Computed values

We ran PBEsol+DMFT on a (100) film of TaWO4 (about 8 Å thick ({001} on the underlying tetragonal axes), with Nb for the outermost Ta) and found that its electronic heat capacity coefficient γ is 5.304 mJ/(mol K²).